formula & symmetry & case & method & remark & surface energy [J/m²] \\
\hline
CsAgI2 & Cmcm & (131) surface & r²SCAN & - & 0.1 \\
orthorhombic barium chromium sulfide Ba$_2$CrS$_4$ & No. 62 & (001) face & r²SCAN & - & 0.3 \\
rhombohedral barium lutetium oxide Ba$_3$Lu$_4$O$_9$ & No. 155 & (01-12) face & r²SCAN & - & 0.9 \\
trigonal rhenium triboride & No. 164 & (10-11) face & r²SCAN & - & 3.1 \\
rhombohedral Cd$_5$Te$_4$S & No. 160 & (11-23) face & r2SCAN+rVV10 & - & 0.4 \\
ScNb4C4 & I4/m & (310) surface & r²SCAN & - & 2.0 \\
hexagonal yttrium copper silicide YCuSi & No. 187 & (11-20) face, 12.2 Å thick film & PET-OMat-S (machine-learned potential) & - & 1.5 \\
Fe13Co2Rh5 & I4/mmm & (114) surface & r²SCAN & - & 2.6 \\
cristobalite-type boron orthophosphate & - & (100) face & r²SCAN & - & 0.8 \\
tetragonal cadmium zinc tin arsenide CdZnSn$_2$As$_4$ & No. 82 & (001) face & r²SCAN & - & 0.7 \\
C15 YNi$_2$ & - & (100) face, outermost layer half a layer of Y, subsurface 2 Ni & r²SCAN & - & 1.6 \\
monoclinic Al$_3$AsSe$_2$S & No. 8 & (001) face & r2SCAN+rVV10 & may be polar & 0.8 \\
rhombohedral Pb$_3$SnS$_3$Se & No. 160 & (11-20) face, 4.2 Å thick film & r²SCAN & - & 0.2 \\
cubic iron titanium telluride FeTiTe & No. 216 & (110) face, NM calculation & r2SCAN+rVV10 & - & 1.9 \\
Tb2OI2 & R-3m & (0001) surface & r2SCAN+rVV10 & - & 0.1 \\
hexagonal magnesium hafnium oxide MgHfO$_2$ & No. 194 & (10-13) face & PBEsol & - & 1.4 \\
VW2Mo5 & I4/mmm & (100) surface, ending in half a plane of Mo over VW2Mo & r²SCAN & - & 3.7 \\
cubic intermetallic Cr$_3$Ga & No. 225 & (331) face & r²SCAN & - & 2.1 \\
hexagonal intermetallic LiPdBi & No. 194 & (0001) face & r2SCAN+rVV10 & - & 0.7 \\
monoclinic CdZnInAlAs$_2$S$_2$ & No. 4 & (100) face & r²SCAN & - & 0.4 \\
wurtzite-derived Mg$_2$SbN$_3$ & - & (010) face, outermost layer Mg$_2$SbN$_3$, subsurface Mg$_2$SbN$_3$ & r²SCAN & - & 1.5 \\
CaLa2PtO6 & P21/c & (11-1) surface & r2SCAN+rVV10 & may be polar & 1.6 \\
cubic scandium carbide Sc$_4$C$_3$ & No. 220 & (110) face, outermost layer half a layer of C, subsurface C and Sc & r²SCAN & - & 2.2 \\
orthorhombic intermetallic TiMn$_2$Pt$_3$ & No. 65 & (010) face, 5.9 Å thick film & r2SCAN+SOC & not the ground state; doubtful: it includes the strain energy of another functional's geometry & 2.0 \\
rhombohedral intermetallic Zr$_5$Ti$_3$Tc & No. 146 & (10-11) face & r²SCAN & - & 1.7 \\
monoclinic zirconium titanium carbide Zr$_5$TiC$_6$ & No. 12 & (100) face, 13.8 Å thick film & vdW-DF-C09 & doubtful: it includes the strain energy of another functional's geometry & 2.0 \\
orthorhombic Sc$_4$TeS$_2$ & No. 63 & (001) face, outermost layer half a layer of ScTe, subsurface Sc & r²SCAN & - & 0.9 \\
rhombohedral intermetallic Sc$_4$IrZnGa$_2$ & No. 166 & (10-11) face, outermost layer half a layer of Zn, subsurface Sc & r²SCAN & - & 1.4 \\
tetragonal silver indium gallium sulfide Ag$_2$InGaS$_4$ & No. 82 & (121) face & r²SCAN & - & 0.6 \\
trigonal intermetallic LaMg$_2$Bi$_2$ & No. 164 & (01-12) face & r2SCAN+rVV10 & - & 0.6 \\
blue gold (AuIn$_2$) & - & (111) face, outermost layer In, subsurface Au & r²SCAN & - & 0.7 \\
hexagonal intermetallic TaCo & No. 194 & (10-10) face, 4.3 Å thick film & EAM (force field) & - & 2.0 \\